ordered NiGe₁.₅Si₀.₅ (space group Aem2, orthorhombic) / PET-OMat-S (machine-learned potential) / conventional cell volume (24 atoms): 352.3 Å³
C15H16N2O5 (space group P21) / r²SCAN+rVV10 / conventional cell volume (76 atoms): 684.0 Å³ / volume per atom: 9.000 Å³
cubic spinel cadmium indate / DFT-PBE / conventional cell volume: 812.6 Å³ / number of formula units Z: 8 / volume per atom: 14.51 Å³
ordered AlP₀.₅As₀.₅ (space group P3m1, trigonal) / r²SCAN+D4 / conventional cell volume: 171.9 Å³ / number of atoms in the cell: 8
GaInSe₂Te₂Zn (space group C2, monoclinic) / PBEsol+U+D3(BJ)-ATM / conventional cell volume (Z = 2): 377.4 Å³
MoNb₃ (space group P4/mmm, tetragonal) / SevenNet-l3i5 (machine-learned potential) / conventional cell volume: 70.90 Å³ / number of atoms in the cell: 4
NbO₂F (niobium dioxyfluoride) (space group P4/mmm, tetragonal) / DFT-r2SCAN / conventional cell volume (Z = 1): 60.72 Å³
AgBaTe₃Y (space group Cmcm, orthorhombic) / r²SCAN+rVV10 / conventional cell volume: 769.2 Å³ / number of formula units Z: 4